We ran r²SCAN+SOC on CuPt4 in I4/m and found that its unit cell volume is 146.2 Å³, its number of formula units Z is 2 and its volume per atom is 14.62 Å³.
We ran DFT (r2SCAN) on Zr2PtPdGa2 in P-6m2 and found that its unit cell volume is 102.6 Å³ and its number of atoms in the cell is 6.
We ran DFT (r2SCAN) on SrAu2Ge2 in P4/nmm and found that its cell volume V is 215.2 Å³ and its number of formula units Z is 2.
When VZn2Ga in P4/mmm is calculated with DFT (LDA), the cell volume is 52.29 Å³ and the number of formula units Z is 1.
We ran DFT (r2SCAN) on Wadsley–Roth Nb9VO25 and found that its unit-cell volume is 952.0 Å³ and its number of atoms in the cell is 70.
We ran MACE-MPA-0+D3(BJ) (machine-learned potential) on β-lithium metagallate and found that its volume of the unit cell is 174.7 Å³ and its number of atoms in the cell is 16.
We ran DFT-PBEsol on CoAu5In2Bi2 in P3m1 and found that its unit cell volume (Z = 1) is 211.7 Å³ and its volume per atom is 21.17 Å³.
When Ta3CN2 in P-62m is calculated with DFT-PBEsol, the unit-cell volume is 64.90 Å³ and the number of atoms in the cell is 6.
We ran SevenNet-0 (machine-learned potential) on cubic strontium hafnium oxide and found that its unit cell volume is 71.01 Å³ and its number of atoms in the cell is 5.
We ran WC on Ta3Sn in Pm-3m and found that its volume of the conventional unit cell (Z = 1) is 73.33 Å³.
We ran PET-OMat-S+D3(BJ) (machine-learned potential) on InGaAl2S6 in Cm and found that its cell volume V is 397.4 Å³ and its number of formula units Z is 2.
We ran DFT (r2SCAN) on InAlSbAs in R3m and found that its unit cell volume (hexagonal axes) is 694.3 Å³ and its number of atoms in the cell is 24.
We ran PET-OMat-S (machine-learned potential) on germanium disulphide in Ibam (remark: doubtful: it relaxed to a cell whose proportions differ from the given one's by over 8%) and found that its unit cell volume is 415.6 Å³, its number of formula units Z is 4 and its volume per atom is 34.63 Å³.
We ran r²SCANh on molybdenum(III) bromide in Pmmn and found that its unit cell volume is 507.0 Å³ and its number of formula units Z is 4.
When B20 nickel monosilicide in P213 is calculated with DFT (LDA), the volume of the conventional unit cell is 87.31 Å³ and the number of atoms in the cell is 8.
When Ba2CaO3 in Immm is calculated with mBEEF, the cell volume V is 227.7 Å³, the number of atoms in the cell is 12 and the volume per atom is 18.97 Å³.